r2SCAN+rVV10 run on SrAgMnTe3 [P21/m] finished: electron occupation of the 4d subshell per silver atom = 9.9, centre of gravity of the occupied Ag 4d states with respect to the Fermi energy = -4.53 eV, electron occupation of the 3d subshell per manganese atom = 5.4, centre of gravity of the occupied Mn 3d states with respect to the Fermi energy = -3.48 eV, electron occupation of the 5s subshell per tellurium atom = 1.9, centre of gravity of the occupied Te 5s states with respect to the Fermi energy = -11.09 eV
DFT-r2SCAN run on Au₇In₂SnSb₂ [C2/m] finished: electron occupation of the 5p subshell per antimony atom = 3.3, centre of gravity of the occupied Sb 5p states with respect to the Fermi energy = -3.32 eV